Crystal  Symmetry  Theory  Result
In2Ga3AlP2As4  P1  DFT (LDA)  unit-cell volume (Z = 1) 275.6 Å³
Zn2Rh3La  #191  DFT (r2SCAN)  conventional cell volume (Z = 1) 103.3 Å³
TaCu3SeS3  #160  DFT (PBEsol)  unit cell volume (hexagonal axes) 495.4 Å³; number of formula units Z 3
Bi2NbTaO10  #38  DFT (LDA)  cell volume 497.4 Å³; number of formula units Z 2
Co6TiSiGe5  P6mm  PET-OMat-S (machine-learned potential)  volume of the conventional unit cell (13 atoms) 166.2 Å³; volume per atom 12.78 Å³
Ga2P3O9F3  P63/m  DFT (r2SCAN)  unit cell volume 426.7 Å³; number of atoms in the cell 34
GaCd3  #63  DFT (r2SCAN)  unit cell volume 342.0 Å³; number of atoms in the cell 16
γ-InSe  #160  DFT (r2SCAN)  volume of the unit cell (hexagonal axes) 369.1 Å³; number of formula units Z 6; volume per atom 30.76 Å³
ordered Ba0.875Sr0.125Si2  #6  DFT (r2SCAN)  conventional cell volume 695.5 Å³; number of atoms in the cell 24
hexagonal TiB2  -  PET-MAD-S 1.6 (machine-learned potential)  unit cell volume (3 atoms) 25.61 Å³
AlZn3Zr2  #166  r²SCAN+rVV10  unit-cell volume (hexagonal axes) 299.5 Å³; number of formula units Z 3
Ta2NbWSe8  P-1  PET-MAD-S 1.6 (machine-learned potential)  volume of the conventional unit cell (12 atoms) 265.1 Å³
LaHCl2  Cmcm  HSE06+D3  cell volume (Z = 4) 370.2 Å³; volume per atom 23.14 Å³
SnAl2BaO6  #155  PET-OMat-S (machine-learned potential)  volume of the unit cell (hexagonal axes) 344.8 Å³; number of atoms in the cell 30
ZrWC2  #166  HISS+SOC  cell volume (hexagonal axes) 134.5 Å³; number of formula units Z 3
NiRu2  #194  SevenNet-l3i5 (machine-learned potential)  unit cell volume 80.16 Å³; number of formula units Z 2